## monoclinic ZrO2 (P21/c), Y on Zr's site next to interstitial H
PBE0 results
binding energy (positive if they attract) (Y_Zr(0) + H_i(+1) → Y_Zr–H_i(+1)): 0.20 eV
binding energy (positive if they attract) (Y_Zr(-1) + H_i(+1) → Y_Zr–H_i(0)): 0.34 eV
binding energy (positive if they attract) (Y_Zr(-1) + H_i(-1) → Y_Zr–H_i(-2)): -0.10 eV

## ScZrRuFe (F-43m), (001) plane strained biaxially by -1.5%
r2SCAN meta-GGA results
volume: 15.7 Å³/atom

## Ni(UO2)2(AsO4)2·12H2O (P-1)
r2SCAN+U+rVV10 results
bulk over shear modulus: 1.98
longitudinal sound speed: 3.72 km/s
transverse sound speed: 2.05 km/s
mean sound speed: 2.28 km/s
Debye temperature: 313 K
minimum lattice thermal conductivity: 0.93 W/(m K)

## Rb2CdGeSe4 (I-4)
PET-OMAD-S (machine-learned potential) results
volume: 31.5 Å³/atom

## CePa8 (I4/mmm)
r2SCAN meta-GGA results
states at the Fermi level per eV per atom of its element (Ce 5d): 0.33
states at the Fermi level per eV per atom of its element (Ce 4f): 1.20
states at the Fermi level per eV per atom of its element (Pa 6d): 0.36
states at the Fermi level per eV per atom of its element (Pa 5f): 1.21

## Sc2OSeF2 (R-3m), on the lattice of Lu2OSeF2
GGA-PBEsol results
lowest optical phonon at the zone centre (negative if imaginary): 57.03 cm⁻¹
mean electronic relative permittivity: 6.720
long-wavelength refractive index (mean over directions): 2.592

## LiTlNd2Mo4O16 (C2/c), O vacancy, site 8f at 0.23 0.16 0.87
r2SCAN with HSE06 band edges results
remark: 4f levels left out
transition level above valence band (+2/+1): 1.91 eV
transition level below conduction band (+2/+1): 1.90 eV
transition level above valence band (+1/0): 2.77 eV
transition level below conduction band (+1/0): 1.04 eV
transition level above valence band (0/-1): 3.21 eV
transition level below conduction band (0/-1): 0.61 eV

## Zr2CuSb (P2_1/m)
r2SCAN meta-GGA results
electrons per atom (filled shells, Sb 5p): 3.8
band centre from the Fermi level (filled shells, Sb 5p): -3.70 eV

## BaAu2SnSe3S (P1)
r2SCAN meta-GGA results
refractive indices for light polarised (at θ = 51° from z and φ = 137° from x): 2.468
refractive indices for light polarised (at θ = 82° from z and φ = −126° from x): 2.653
refractive indices for light polarised (at θ = 40° from z and φ = −27° from x): 2.875

## Cs2ZnPdF6 (Fm-3m)
r2SCAN meta-GGA results
energy above hull: 28 meV/atom
cohesive energy: 3.66 eV/atom
density: 5.77 g/cm³

## ZrFe2Pd8 (C2/m)
r2SCAN meta-GGA results
field gradient Vzz (Zr): -1.09 ×10²¹ V/m²
field gradient's asymmetry (Zr): 0.65
quadrupole coupling size (Zr): 4.62 MHz
highest NQR line (Zr): 1.29 MHz
field gradient Vzz (Fe): 1.37 ×10²¹ V/m²
field gradient's asymmetry (Fe): 0.21

## NaBa2O (Cmme), (0 2 1) surface
r2SCAN+rVV10 results
work function: 2.46 eV

## YGaCO (P6_3mc)
WC results
volume: 13.5 Å³/atom

## MoTeO6 (Pc)
r2SCAN+U results
density: 5.49 g/cm³

## NH4V(NH3)O(PO4) (P2_1)
r2SCAN+U+rVV10 results
formation energy: -1.36 eV/atom

## alpha-ThSi2-type YbSi2
r2SCAN meta-GGA results
wavelength (dip in reflectance): 390 nm
reflectance (dip in reflectance): 42 %

## KHgI3 (Pna2_1)
r2SCAN+rVV10 results
lowest optical vibration at Γ: 5 cm⁻¹
highest vibration at Γ, with the longitudinal shift: 154 cm⁻¹

## Cu0.75Ag0.25AlSe2 (I-42d), random alloy
HSE06 hybrid DFT results
theoretical band gap with spin-orbit coupling: 2.21 eV
theoretical gap bowing: 0.32 eV

## ZrAl3 (101) on a rhombohedral BaTiO3 (11-20) substrate
r2SCAN+rVV10 results
remark: this method failed a lab check: work of separation
work of separation: 1.68 J/m²

## Cs2Ge4O7 (P-3m1)
r2SCAN meta-GGA results
electron effective mass: 0.77 m_e

## Fe2Co5Ni (I4/mmm), -3% uniaxial strain along [001]
GGA-PBEsol results
density of states within about 0.2 eV of the Fermi level: 1.042 states/eV per atom
spin polarisation near the Fermi level: -52.16 %
largest spin moment on one atom: 2.523 μB
magnetocrystalline anisotropy (positive for an easy axis): -0.011 meV/atom
magnetocrystalline anisotropy per volume (positive for an easy axis): -0.167 MJ/m³
orbital moment of the most magnetic element: 0.047 μB

## BaMg2In3 (Cmcm)
r2SCAN meta-GGA results
reflectance (450 nm): 67 %
reflectance (550 nm): 67 %
reflectance (633 nm): 66 %
reflectance (650 nm): 66 %

## Ti3Sn2O10 (P42/mnm)
r2SCAN+rVV10 results
shear modulus: 109 GPa
Young's modulus: 282 GPa

## Y7In3C2 (Cmmm)
r2SCAN meta-GGA results
mean Bader basin volume (Y): 17.7 Å³
mean Bader basin volume (In): 42.9 Å³
mean Bader basin volume (C): 19.4 Å³